DFT (PBEsol) gives Zn3Cd4MgSe8 [P3m1, trigonal] a volume of the conventional unit cell of 411.9 Å³, a number of atoms in the cell of 16 and a volume per atom of 25.74 Å³.

DFT (r2SCAN) predicts that LuFeC2 [P4/nmm] has a volume of the conventional unit cell (8 atoms) of 88.60 Å³.

DFT (PBE) predicts that Fe3TiO6 [R3, rhombohedral] has a volume of the conventional unit cell (hexagonal axes) of 311.8 Å³ and a number of formula units Z of 3.

DFT (r2SCAN) gives Th2Ni2LaN5 [Immm, orthorhombic] a volume of the conventional unit cell (Z = 2) of 276.2 Å³ and a volume per atom of 13.81 Å³.